formula; space group; functional; logarithmic derivative of the magnetic moment with respect to volume; bulk modulus [GPa]
ZrTi₂In₄; I4/mmm; r2SCAN; 3.80; 92.3